First-principles data

Crystal, Space group, Functional, DOS near EF (about ±0.4 eV) [states/eV per atom]
YPdGa2, Cmcm, DFT (PBEsol), 0.425